DFT results

* Ba2Ca2O2SeTe (P3m1): r2SCAN+D3(BJ) unit cell volume 230.5 Å³, number of formula units Z 1
* ZrRuSi (Pnma): PET-OMAD-S (machine-learned potential) volume of the unit cell (Z = 4) 189.5 Å³, volume per atom 15.79 Å³
* TiTa<sub>2</sub>C (P4/nmm, #129): DFT (PBEsol) cell volume 113.4 Å³, number of formula units Z 2, volume per atom 14.18 Å³
* Y<sub>2</sub>Cu<sub>3</sub>Be<sub>4</sub> (R-3m, #166): DFT (PBE) volume of the conventional unit cell (hexagonal axes) 755.5 Å³, number of formula units Z 6, volume per atom 13.99 Å³
* RbTaO<sub>2</sub>(OH)<sub>2</sub> (Pnma, #62): r2SCAN meta-GGA unit cell volume 360.6 Å³, number of formula units Z 4
* ordered Ba<sub>0.75</sub>Sr<sub>0.25</sub> (Cmmm, #65): DFT-LDA cell volume V 417.2 Å³, number of atoms in the cell 8
* NaPb (P4/mmm, #123): r2SCAN meta-GGA conventional cell volume (2 atoms) 55.64 Å³, volume per atom 27.82 Å³
* Ba<sub>4</sub>Co<sub>2</sub>S<sub>4</sub>I<sub>5</sub> (I4/m, #87): r2SCAN+rVV10 unit-cell volume (Z = 2) 962.1 Å³, volume per atom 32.07 Å³
* Pb<sub>3</sub>Si<sub>2</sub>C<sub>3</sub> (Fmm2, #42): r2SCAN meta-GGA unit-cell volume (Z = 4) 630.6 Å³
* titanium(II) sulfide (TiS) (P6<sub>3</sub>/mmc, #194): DFT-LDA volume of the conventional unit cell 55.68 Å³, number of formula units Z 2
* orthorhombic WSnO<sub>4</sub>: HSE06 hybrid DFT unit cell volume 332.5 Å³, number of formula units Z 4
* CaTaAsO<sub>6</sub> (Pna2<sub>1</sub>, #33): r2SCAN meta-GGA volume of the unit cell 410.4 Å³, number of atoms in the cell 36
* LaScLu<sub>2</sub>S<sub>6</sub> (Pmn2<sub>1</sub>, #31): r2SCAN meta-GGA unit cell volume 457.7 Å³, number of atoms in the cell 20
* LAMOX (La<sub>2</sub>Mo<sub>2</sub>O<sub>9</sub>) (P1, #1): r2SCAN meta-GGA conventional cell volume (26 atoms) 371.3 Å³
* NbMoBe<sub>4</sub>C<sub>4</sub> (P6<sub>3</sub>/mmc, #194): r2SCAN meta-GGA cell volume 166.8 Å³, number of atoms in the cell 20
* Nb<sub>2</sub>WB<sub>6</sub> (R-3m, #166): SCAN+rVV10 volume of the unit cell (hexagonal axes, 27 atoms) 242.8 Å³
* InAlGaP<sub>2</sub>As (C2, #5): SOGGA unit cell volume 539.6 Å³, number of formula units Z 4
* CrCoIr<sub>6</sub> (P-6m2, #187): r2SCAN meta-GGA unit cell volume (8 atoms) 109.3 Å³, volume per atom 13.66 Å³
* Ta<sub>3</sub>Au<sub>2</sub> (I4/mmm, #139): r2SCAN+SOC unit cell volume 174.9 Å³, number of atoms in the cell 10
* Ba<sub>2</sub>GaSnSe<sub>5</sub> (Cmc2<sub>1</sub>, #36): r2SCAN+rVV10 volume of the conventional unit cell (36 atoms) 1035 Å³
* Li<sub>3</sub>Ga (Fm-3m, #225): DFT-LDA conventional cell volume 233.5 Å³, number of formula units Z 4
* InGa<sub>3</sub>Al<sub>3</sub>As<sub>7</sub> (R3m, #160): r2SCAN meta-GGA volume of the conventional unit cell (hexagonal axes) 990.8 Å³, number of atoms in the cell 42, volume per atom 23.59 Å³
* SrCaCdAsSb (Cmc2<sub>1</sub>, #36): PET-OMat-S (machine-learned potential) unit cell volume (20 atoms) 599.1 Å³
* CoPt<sub>4</sub>Ni<sub>3</sub> (I4/mmm, #139): TPSS unit cell volume 210.1 Å³, number of formula units Z 2, volume per atom 13.13 Å³